LaZn3Ti4O12 (space group Im-3, No. 204) by r²SCAN+U => Drude plasma energy ħΩ_p 1.52 eV, rms Fermi velocity ⟨v_F²⟩^(1/2) 2.59 ×10⁵ m/s, ρ_0 × λ 56.0 ×10⁻¹⁶ Ω m², transport spin polarization P_t 100 %
Ca3Pt2Ga9 (space group Immm, No. 71) by r²SCAN => Drude plasma energy ħΩ_p 3.77 eV, rms Fermi velocity ⟨v_F²⟩^(1/2) 5.69 ×10⁵ m/s, ρ_0 × λ 21.6 ×10⁻¹⁶ Ω m², ω_p,min 2.45 eV, maximum plasma energy ħω_p 4.52 eV, ρλ product along the best axis 16.0 ×10⁻¹⁶ Ω m²
MgAu3In (space group Cm) by r²SCAN => Drude plasma energy ħΩ_p 6.43 eV, rms Fermi velocity ⟨v_F²⟩^(1/2) 11.5 ×10⁵ m/s, ρ_0 × λ 14.4 ×10⁻¹⁶ Ω m², ω_p,min 5.98 eV, maximum plasma energy ħω_p 7.22 eV, ρλ product along the best axis 11.6 ×10⁻¹⁶ Ω m²
FePd4Ag2 (space group R-3m) by r²SCAN => Drude plasma energy ħΩ_p 5.28 eV, rms Fermi velocity ⟨v_F²⟩^(1/2) 5.23 ×10⁵ m/s, ρ_0 × λ 9.92 ×10⁻¹⁶ Ω m², ω_p,min 3.30 eV, maximum plasma energy ħω_p 6.03 eV, ρλ product along the best axis 7.59 ×10⁻¹⁶ Ω m²
VNi3Rh (space group Cm, No. 8) by r²SCAN => Drude plasma energy ħΩ_p 3.22 eV, rms Fermi velocity ⟨v_F²⟩^(1/2) 2.05 ×10⁵ m/s, ρ_0 × λ 11.4 ×10⁻¹⁶ Ω m², ω_p,min 2.97 eV, maximum plasma energy ħω_p 3.55 eV, ρλ product along the best axis 9.54 ×10⁻¹⁶ Ω m²
GdHg (space group Pm-3m, No. 221) by r²SCAN => Drude plasma energy ħΩ_p 4.58 eV, rms Fermi velocity ⟨v_F²⟩^(1/2) 5.65 ×10⁵ m/s, ρ_0 × λ 15.2 ×10⁻¹⁶ Ω m², transport spin polarization P_t -38 %
Ni5PtAl6 (space group Cmmm) by r²SCAN => Drude plasma energy ħΩ_p 6.18 eV, rms Fermi velocity ⟨v_F²⟩^(1/2) 6.91 ×10⁵ m/s, ρ_0 × λ 9.19 ×10⁻¹⁶ Ω m², ω_p,min 6.05 eV, maximum plasma energy ħω_p 6.26 eV, ρλ product along the best axis 8.89 ×10⁻¹⁶ Ω m²
YNi2Sb (space group P63/mmc, No. 194) by r²SCAN => Drude plasma energy ħΩ_p 4.01 eV, rms Fermi velocity ⟨v_F²⟩^(1/2) 5.03 ×10⁵ m/s, ρ_0 × λ 16.9 ×10⁻¹⁶ Ω m², ω_p,min 3.01 eV, maximum plasma energy ħω_p 4.43 eV, ρλ product along the best axis 14.2 ×10⁻¹⁶ Ω m²